Computed values

Cu2HfTe2Se [C2/m] by r²SCAN -> calculated least direct gap 0.43 eV, calculated band gap with spin-orbit coupling 0.06 eV
La3Pd3Zn8 [Immm] by r²SCAN -> elastic constant (C44) 23.1 GPa, elastic constant (C55) 37.3 GPa, elastic constant (C66) 38.3 GPa
Cr5MnIr6 [Immm] by r²SCAN -> states at Fermi level with spin-orbit coupling 1.13 per eV per atom, cohesive energy with spin-orbit coupling 5.20 eV/atom
Ni2VPO7 [Cm], Cr substituting for Ni, 1 in 6 by GGA-PBEsol -> net spin moment of the cell 12 μB